Calculated properties

formula & symmetry & system & functional & remark & result & observed \\
\hline
Ag$_2$In$_2$Te$_3$Se & C2, no. 5 & - & r2SCAN+rVV10 & - & formation energy per atom -0.36 eV/atom & - \\
W2Ru7Co & P3m1 & - & LDA & - & magnetic moment 0.02 μB/atom & - \\
Hf4Pd2In5 & P2/m & - & r2SCAN & - & imaginary dielectric function ε$_2$ (interband only) at 3 eV 15; imaginary dielectric function ε$_2$ (interband only) at 5 eV 10 & - \\
Mg$_2$ZnO$_3$ & Cmc2$_1$, no. 36 & point defect Li$_{Zn}$ & r2SCAN with HSE06 band edges & further charges may be stable & ZPL of the conduction-band-to-defect transition (initial charge state 0) 2.79 eV; relaxation energy for electron capture in charge state 0 0.99 eV; ⟨ħω⟩ (e⁻ capture, initial q = 0) 58 meV; lower-bound Huang-Rhys factor for capture of an electron by the defect with charge 0 17.2; classical barrier for nonradiative electron capture in the 0 charge state 0.82 eV; emission peak energy for radiative electron capture in charge state 0 1.80 eV & - \\
ZrCuSi(001) slab & Pnma, no. 62 & thickness t = 7.2 Å & r2SCAN & - & workfunction 3.35 eV & - \\
Ir$_3$Al & I4/mcm, no. 140 & - & LAK & - & electronic DOS in a window of about ±0.2 eV centered on the Fermi energy 0.655 states/eV per atom & - \\
CsRbNa2S2 & P4mm & - & r2SCAN & - & wavenumber of the lowest-lying optical phonon at the Brillouin zone centre (negative if imaginary) 58.43 cm⁻¹ & - \\
CuZnGa$_3$ & P$\bar{1}$, no. 2 & - & r2SCAN & - & V$_{zz}$(Cu) 0.79 ×10²¹ V/m²; Cu quadrupolar asymmetry parameter η$_Q$ 0.77; magnitude of e²qQ/h at the Cu site 4.20 MHz; highest ν$_{NQR}$(Cu) 2.30 MHz; V$_{zz}$(Zn) -3.99 ×10²¹ V/m²; Zn quadrupolar asymmetry parameter η$_Q$ 0.34 & - \\
Ca$_3$Ag$_3$AsP$_2$ & P$\bar{6}$2m, no. 189 & - & r2SCAN & - & optical absorption per unit volume of a small spherical particle in water between 400 and 700 nm 6.0 μm²/μm³; optical absorption per unit volume of a small spherical particle in water between 700 and 1350 nm 1.6 μm²/μm³ & - \\
Cs$_2$AcNpSe$_4$ & P2/m, no. 10 & - & r2SCAN+rVV10 & - & VB effective density of states at 300 K 3e+19 cm⁻³; separation of the two highest valence bands in the VBM spin channel 0.17 eV; magnitude of the VBM offset between spin channels 1.61 eV & - \\
AlB$_5$P$_5$As & Pm, no. 6 & point defect Va$_{P}^{0}$ (site 3 of 5), 24 atoms/cell & PBEsol & doubtful: the cell, or its vacuum, may be too small for this result & electronic DOS in a window of about ±0.4 eV centered on the Fermi energy 0.126 states/eV per atom & - \\
Ti$_3$Ir$_2$Pd & P4/mmm, no. 123 & - & r2SCAN & - & Ti-3d N(E$_F$) per eV per Ti atom 1.03; Ir-5d N(E$_F$) per eV per Ir atom 0.30; Pd-4d N(E$_F$) per eV per Pd atom 0.28 & - \\
CaF$_2$(110) on top of GdAlO$_3$(001) & - & - & r2SCAN+rVV10 & - & interface separation energy 1.29 J m⁻²; shortest nearest-neighbor distance across the interface 2.22 Å; interface dipole barrier -1.78 eV & - \\
ZrTi$_3$Nb$_3$(100) slab & P2$_1$/m, no. 11 & thickness t = 13.3 Å & MACE-MPA-0 (machine-learned potential) & - & E$_{surf}$ 1.94 J m⁻² & - \\
LaAgZn$_2$ & Fm$\bar{3}$m, no. 225 & - & r2SCAN & - & optical absorption per unit volume of a small spherical particle in water between 400 and 700 nm 21 μm²/μm³; optical absorption per unit volume of a small spherical particle in water between 700 and 1350 nm 4.8 μm²/μm³ & - \\
Cd$_2$BeO$_3$ & Cmc2$_1$, no. 36 & vanadium incorporated on the Cd sublattice & r2SCAN with HSE06 band edges & further charges may be stable & zero-phonon line energy E$_{ZPL}$ for capture of a hole by the defect with charge +2 1.19 eV; relaxation energy for hole capture in charge state +2 0.88 eV; average vibrational quantum for hole capture by a center of charge +2 71 meV; lower-bound Huang-Rhys factor for capture of a hole by the defect with charge +2 12.3 & - \\
SnO & Pmn2$_1$, no. 31 & - & B3PW91 & - & calculated min. direct gap 3.228 eV & SnO (P4/nmm): smallest direct gap = 2.27 eV \\
CdInSbTe & R3m, no. 160 & point defect Va$_{Cd}$ & r2SCAN+rVV10 with HSE06 band edges & further charges may be stable & double acceptor level (−1/−2) above E$_v$ 0.42 eV; double acceptor level (−1/−2) below E$_c$ 0.40 eV & - \\
amorphous yttrium-oxygen (40 at.% Y and 60 at.% O) & - & point defect N$_{O}$, avg. over sites, E$_F$ = 0 at the VBM, N$_2$ and O$_2$ molecule references & HSE06 & this method failed its lab check; a learned potential made the glass & defect formation enthalpy in charge state +1 3.23 eV; defect formation enthalpy in charge state 0 5.59 eV; defect formation enthalpy in charge state -1 7.72 eV & - \\
NaLiMgCl$_4$ & P2/m, no. 10 & - & r2SCAN & - & highest Γ-point phonon frequency of the simulation cell 343.5 cm⁻¹; Li$_2$MgCl$_4$–Na$_2$MgCl$_4$ mixing energy (Cmmm endmembers as reference) -0.862 meV per atom & - \\
LiFeCl6 & P-1 & - & r2SCAN & - & magnetic moment 0.00 μB/atom & - \\
CaMgSn & P-62m & at 300 K & r2SCAN & - & frequency at which the normalised accumulated lattice thermal conductivity for 100 nm crystallites reaches 50% 59 cm⁻¹; frequency at which the normalised accumulated lattice thermal conductivity for 100 nm crystallites reaches 90% 110 cm⁻¹ & - \\
La$_2$IrPdC & P4/mmm, no. 123 & - & r2SCAN & - & plasma frequency ω$_p$ 4.45 eV; Fermi-surface rms average of v$_F$ 6.48 ×10⁵ m/s; electrical resistivity times electron MFP 16.5 ×10⁻¹⁶ Ω m²; plasma frequency along the direction where it is lowest 3.58 eV; maximum Drude plasma frequency 5.82 eV; ρλ along the most favorable axis 10.6 ×10⁻¹⁶ Ω m² & - \\
Sr2NiGe & R3m & - & r2SCAN & - & electronic DOS in a window of about ±0.4 eV centered on the Fermi energy 0.821 states/eV per atom & - \\